With r2SCAN, we obtain for Cs2ZnMn2TeF6 (C2221) a total spin moment of 0.00 μB per formula unit.

Calculations on sodium hexafluoronickelate(III) (P21/m) with r2SCAN+U yield a total spin moment of 0.00 μB per formula unit.

Calculations on AgIr2O6 (P-31m) with r2SCAN yield a total spin moment of 0.00 μB per formula unit.

With LDA, we obtain for C14H12CoN2O10 (P-1) a total spin moment of 3.00 μB per formula unit.